Simulation summary

When a vacancy of Ge next to a vacancy of O in α-quartz GeO2 in P3121 is calculated with r2SCAN (remark: the host may rearrange around v_Ge–v_O(0); v_Ge–v_O(0) may not be converged; v_Ge–v_O can rearrange into a lower defect), the metastable acceptor level (0/-1) above Ev is 2.94 eV.
We ran HSE06 on Cu in an interstitial position next to Ga on the Al site in sapphire (Al2O3) and found that its metastable donor level (+1/0) above Ev is 6.55 eV and its metastable donor level (+1/0) below Ec is 1.55 eV.
When Ti on In's site next to a vacancy of In in bixbyite In2O3 in Ia-3 is calculated with HSE06, the metastable acceptor level (0/-1) above Ev is 1.92 eV, the metastable acceptor level (0/-1) below Ec is 0.68 eV, the metastable double acceptor level (-1/-2) above Ev is 1.49 eV and the metastable double acceptor level (-1/-2) below Ec is 1.11 eV.
When Al on Hf's site next to La on Hf's site in monoclinic HfO2 in P21/c is calculated with r2SCAN (remark: the host may rearrange around Al_Hf–La_Hf(0)), the metastable acceptor level (0/-1) above Ev is 0.73 eV.
We ran PBE0 on Cl on O's site next to N on O's site in monoclinic ZrO2 in P21/c and found that its metastable transition level (+4/+3) above Ev is 1.65 eV.